Computed values

At the PBEsol+DMFT at 600 K with a fixed double counting level, rhombohedral ZrNb₃C₄ [R3̄m, #166] shows a magnetic ions' share of the states at the poorer edge of the gap by DMFT, taken as 0 if there is no gap or a wide band sets it of 0.00 %.